Computed values

rVV10 gives trigonal RePt2SSe5 [P3m1, trigonal] (remark: another spin order may be lower) a magnetic moment of 0.96 μB per formula unit.

DFT-PBEsol gives Mn2PI [Cm] a net magnetic moment of 0.00 μB per formula unit.

DFT-r2SCAN gives LiBiS2 [Pnma] a net moment per formula unit of 0.00 μB.

DFT-r2SCAN predicts that Sr2Pt3O8 [C2/m] has a net moment of 0.00 μB/formula unit.